Computed values

At the DFT-r2SCAN level, Cu2NiS4 (Imma) shows a Re(ε) at 633 nm of -3.2 and an ε_2 at 633 nm of 14.